HSEsol predicts that CdHg2Te3 (I4/mmm) has a calculated energy band gap of 0.00 eV.

r2SCAN with the coupling to phonons gives Ti3MgN4 (Cmmm) a Sommerfeld coefficient γ (r2SCAN, SOC-corrected where applicable) of 9.21 mJ/(mol K²).

r2SCAN gives Pd3CaBa2O6 (Fmmm) a calculated energy band gap of 1.70 eV.

r2SCAN+rVV10 gives MoW3Ta3LaS14 (Pm) (without spin polarization) a ΔH_f of -1.22 eV/atom.